Computed values

crystal; space group; case; functional; remark; formation energy E_f [eV]
CoPt9Sn2; P4/mmm; neutral Pt-on-Sn antisite, 24-atom cell, from the pure elements; DFT-r2SCAN; not the ground state; 1.8
La2Pt2Pd4B; I4/mmm; neutral La interstitial, 36-atom cell, from the pure elements; DFT-r2SCAN; -; 3.1
Sc6N5; C2/m; neutral N vacancy (site 3 of 3), 33-atom cell, Sc-rich; MACE-MPA-0 (machine-learned potential); -; 0.2